When Fm-3m HoTe(100) on R32 Ni3Se2(10-11) is calculated with r²SCAN+rVV10, the ideal work of separation is 1.52 J/m², the smallest cross-interface atomic separation is 2.83 Å and the contact potential difference is -1.15 eV.